DFT results

We ran r2SCAN on NiMn2O4 in Imma and found that its magnetic moment is 6.00 μB/formula unit.
We ran r2SCAN on NiMnN2 in R-3m (remark: the magnetic order is undecided) and found that its magnetic moment is 1.07 μB/formula unit.
When P2MnFeO6 in R3m is calculated with revPBE (remark: another spin order may be lower), the magnetic moment is 1.0 μB/formula unit.
We ran r2SCAN+rVV10 on β-NaFeO2-type ZnGeN₂ and found that its magnetic moment is 0.00 μB/formula unit.
When CdSnCu₂O₄ in Pmm2, No. 25 is calculated with r2SCAN (remark: another spin order may be lower), the magnetic moment is 1.96 μB/formula unit.
When VSTe in R-3m, No. 166 is calculated with HSE06+D3(BJ) (remark: doubtful; other calculations of this phase find no net moment), the magnetic moment is 1.67 μB/formula unit.
When NiIrZnGa in F-43m, No. 216 is calculated with r2SCAN, the magnetic moment is 0.13 μB/formula unit.
When Nb4Mo2Co7 in R3m is calculated with BEEF-vdW (remark: another spin order may be lower), the magnetic moment is 1.55 μB/formula unit.